First-principles data

Compound & Space group & Functional & Result \\
\hline
PuLa$_{2}$Sr$_{3}$N$_{6}$ & C2/m & DFT-r2SCAN & formation energy -1.2 eV per atom \\
Al$_{2}$PdPtZr$_{2}$ & P$\bar{6}$m2 & PET-OMAD-S (machine-learned potential) & formation energy -0.9 eV per atom \\
titanium iridium bismuth antimonide (Ti$_2$Ir$_2$BiSb) & P$\bar{4}$m2, #115 & optB88-vdW & lowest optical phonon at the zone centre (negative if imaginary) 64.19 cm⁻¹ \\
Ir$_{2}$NiMn & I4/mmm & DFT-r2SCAN & net magnetic moment 0.0 μB per atom \\